First-principles data

1. Sc4FeAg3 [P4/mmm]: r2SCAN d ln μ/d ln V of the magnetic moment μ 1.56, hydrostatic bulk modulus 82.6 GPa